Calculated properties

C4H4O2 (space group P-1), under an applied pressure of 1 GPa by DFT-LDA (remark: doubtful) -> effective mass of electrons 2.98 m0
Cr2Ti4O11 (space group P-1) by r2SCAN+U -> E_hull 30 meV per atom, mass density 4.46 g/cm3
Cd4Zn3S5Te2 (space group R3m), (0001) in-plane biaxial strain of -1% by r2SCAN+rVV10 -> elastic strain energy 1.513 meV per atom, mean in-plane stress σ∥ (positive = tensile) -0.985 GPa
PdAl6Ge2 (space group P-62m) by r2SCAN meta-GGA -> V/N 16.7 A^3/atom
R3m BaTiO3(11-20) on I-42d CuInS2(110) by r2SCAN+rVV10 with HSE06 band edges -> valence band step from CuInS2 to BaTiO3 -2.47 eV, conduction band step from CuInS2 to BaTiO3 0.01 eV
Mg2Cu3P (space group P63/mmc) by r2SCAN meta-GGA -> per-atom electron population of the occupied Cu(3d) states 9.8, copper 3d band centre (filled states only, Fermi level at zero) -3.91 eV, per-atom electron population of the occupied P(3p) states 4.5, phosphorus 3p band centre (filled states only, Fermi level at zero) -4.86 eV
TiNi5Al4 (space group P4/mmm) by r2SCAN meta-GGA -> Bader partial charge averaged over Ti sites 1.29 e, Bader partial charge averaged over Ni sites -1.76 e, Bader partial charge averaged over Al sites 1.87 e
NbO2 (space group I41/amd) by r2SCAN meta-GGA (remark: metallic, and in good metals electrons carry most of the heat) -> Pugh's ductility index (B/G) 2.00, P-wave velocity VP 7.56 km s⁻¹, transverse sound velocity 4.15 km s⁻¹, average sound velocity 4.62 km s⁻¹, θ_Debye 604 K, minimal lattice thermal conductivity (k_min) 1.7 W/mK [experiment: NbO2 (tetragonal, I41/a): longitudinal speed of sound = 7.877 km/s (298 K, Hill average from single-crystal constants, ultrasonic pulse), transverse speed of sound = 4.041 km/s (296 K, Hill average from single-crystal constants, ultrasonic pulse), Debye temperature = 597.1 K (298 K, from elastic constants, Hill average from single-crystal constants, ultrasonic pulse)]
Co2Al (space group P4/mmm) by r2SCAN meta-GGA -> V/N 11.4 A^3/atom
LaMg2ZnP3 (space group P63/mmc), T = 300 K by r2SCAN meta-GGA -> median group speed of heat-carrying modes in the direction of best heat conduction 2.1 km s⁻¹, median τph (heat carriers, highest-κ direction) 12 ps
Cs3AuGe4 (space group Pmmn), p-type carriers by HSE06 with spin–orbit coupling -> Seebeck coefficient (1e+18 cm⁻³ doping, 600 K) 688 μV/K, Seebeck coefficient (1e+19 cm⁻³ doping, 600 K) 490 μV/K, Seebeck coefficient (1e+20 cm⁻³ doping, 600 K) 294 μV/K, Seebeck coefficient (1e+21 cm⁻³ doping, 600 K) 121 μV/K
SrAg2F6 (space group P21/m) by r2SCAN meta-GGA -> slope of Eg versus pressure -40.0 meV/GPa, calculated band-gap deformation potential dE_g/d ln V 1.73 eV, calculated aV (lowest direct gap) 0.76 eV, d ln μ/d ln V of the magnetic moment μ 0.22, incompressibility K 43.3 GPa
Rh6ZnGaSn4 (space group P6/mmm), using the Co6ZnGaSn4 cell parameters by GGA-PBEsol -> softest optical mode frequency at q = 0 (negative if unstable) -103.9 cm⁻¹
AgNp2I8 (space group C2/m), 237Np Mössbauer spectrum by r2SCAN+rVV10 -> Np Mössbauer shift δ (w.r.t. NpAl2) 28 mm/s
NbAuZn2 (space group P4/mmm) by r2SCAN meta-GGA -> DOS at the Fermi level (SOC included) 0.34 per eV per atom
ZnSnO2 (space group C2/m) by r2SCAN meta-GGA -> Bader partial charge averaged over Zn sites 1.30 e, Bader partial charge averaged over Sn sites 1.31 e, Bader partial charge averaged over O sites -1.30 e